{"formula": "TlCl", "sg": "Pm-3m", "xc": "PW91", "cell volume (2 atoms) [Å³]": 58.46}
{"formula": "Ti2NbCN2", "sg": "Immm", "xc": "SevenNet-l3i5 (machine-learned potential)", "unit-cell volume [Å³]": 123.2, "number of formula units Z": 2}